Cu3GeSi2O9 (#51), transition: Néel by r2SCAN+U fit to orders => mean-field T_N from exchange constants fitted to magnetic orderings 47 K, Weiss temperature θ from a fit to spin-configuration energies -28 K, magnon bandwidth W from a fit to the energies of magnetic configurations 27 meV, magnon velocity from energy mapping 6.0 km s⁻¹